Simulation summary

Cu₂CdSiSe₄ in Pmn2₁, tantalum substituting for cadmium, 1 in 4 by GGA-PBEsol => energy of substitution 2.81 eV
Sc₂S₃ (discandium trisulfide) in R-3, titanium substituting for scandium (site 1 of 3), 1 in 12 by SCAN (remark: doubtful: it includes the strain energy of another functional's geometry) => energy of substitution 1.79 eV
SnSiGe₂ in P-4m2, boron substituting for silicon (site 2 of 2), 1 in 6 by r²SCAN => energy of substitution 1.18 eV
Ba₄Ir₂O₉ in P-3m1, bromine substituting for oxygen (5-fold site), 1 in 18 by HSE (remark: doubtful: it includes the strain energy of another functional's geometry) => energy of substitution 0.37 eV